V2H (divanadium hydride) in I41/amd by r²SCAN => resistivity times mean free path along worst axis 10.1 ×10⁻¹⁶ Ω m²